B1 CaSe: calculated and measured properties

Static dielectric constant. Measurements give 7.8. Calculations give 13.6 with BLYP, 11 with PBE0, 10.8 with r²SCAN and r²SCAN+rVV10, 11.2 with revPBE+D3, 12 with B3LYP, 13.4 with RPBE, 11.05 with r²SCAN, 11 with HSE, 11.6 with PBE+D3, 10.7 with HSEsol, 10.3 with r²SCAN0, 12.54 with GGA-PBE, 11.97 with GGA-PBEsol and 11.8 with LDA.

LO phonon. In the lab it is 220 cm⁻¹. Calculations give 260 cm⁻¹ with GGA-PBEsol, 264 cm⁻¹ with PBE0, 271 cm⁻¹ with r²SCAN0, 265 cm⁻¹ with PBE+D3, 263 cm⁻¹ with HSE, 253 cm⁻¹ with GGA-PBE, 270 cm⁻¹ with r²SCAN+D3, 265 cm⁻¹ with r²SCAN, 279 cm⁻¹ with HSE06+D3, 271 cm⁻¹ with revPBE+D3, 268 cm⁻¹ with r²SCAN+rVV10, 267 cm⁻¹ with r²SCANh, 245 cm⁻¹ with RPBE and 268 cm⁻¹ with LDA.

Entropy at 300 K. In the lab it is 67 J/(mol K) (standard entropy, B1, 298.15 K), 69 J/(mol K) (standard entropy, cubic), 69.9 J/(mol K) (standard entropy, B1, 298 K) and 66.94 J/(mol K) (standard entropy). Calculations give 68.96 J/(K mol CaSe) with r²SCAN, 71.92 J/(K mol CaSe) with GGA-PBE, 69.68 J/(K mol CaSe) with GGA-PBEsol, 70.66 J/(K mol CaSe) with PET-OMAD-S (machine-learned potential) and 67.72 J/(K mol CaSe) with LDA.